Calculated properties

Li2Ca2Sn3 (space group Cmcm) / r²SCAN / incompressibility 36 GPa
CsHBrCl (space group Ima2) / r2SCAN+rVV10 / incompressibility 14 GPa
CrVS3 (space group P21/m) / r²SCAN / incompressibility 71 GPa
Ru2AlSi (space group P4/mmm) / r²SCAN / incompressibility 253 GPa